Computed values

[GLLB-SC] B1 cesium fluoride, -3% equibiaxial strain in (001), other strain components zero: electron effective mass m* = 0.60 m_0